Compound & Space group & Functional & Result \\
\hline
MgOs2O6 & P42/mnm & DFT-r2SCAN & total magnetic moment 0.00 μB/formula unit \\
orthorhombic Ag1 Cs2 F4 & #64 & PBE0 & magnetic moment 1.00 μB/formula unit \\
tetragonal La2 Pt3 Si4 V1 & #115 & DFT-r2SCAN & magnetic moment 0.00 μB per formula unit \\
orthorhombic B1 Ga1 O5 Si1 & #63 & DFT-r2SCAN & net magnetic moment 0.00 μB/formula unit \\